orthorhombic barium dichloride(0 1 0) surface by DFT (r2SCAN) → γ$_{surf}$ 0.33 J m-2
UNiAs$_2$(1 0 2) surface (P4/nmm, No. 129) by DFT (r2SCAN) → γ$_{surf}$ 1.13 J m-2
Sr$_2$Sn(OH)$_8$(0 1 0) surface (P2$_1$/c, No. 14), H termination above O by DFT (r2SCAN) → γ$_{surf}$ 0.43 J m-2
ZnSnAsP(0 1 0) surface (I2$_1$2$_1$2$_1$, No. 24) by r2SCAN+rVV10 → γ$_{surf}$ 0.92 J m-2
Al$_3$PAs$_2$(10$\bar{1}$0) surface (P6$_3$mc, No. 186), 3.4 Å thick film by DFT (r2SCAN) → γ$_{surf}$ 0.64 J m-2
VRh(1 1 1) surface (I4$_1$/amd, No. 141) by DFT (r2SCAN) → γ$_{surf}$ 2.45 J m-2
CaMg2Ir (Cmcm), (001) surface, 12.0 Å film by hybrid DFT (HSE06) (remark: doubtful: it includes the strain energy of another functional's geometry) → γ$_{surf}$ 0.85 J m-2
Ti$_2$SnO$_6$(1 0 0) surface (P4$_2$/mnm, No. 136) by DFT (r2SCAN) → γ$_{surf}$ 1.03 J m-2
Ir$_2$Si$_3$Te$_3$(0001) surface (R$\bar{3}$, No. 148) by r2SCAN+D4 → γ$_{surf}$ 1.06 J m-2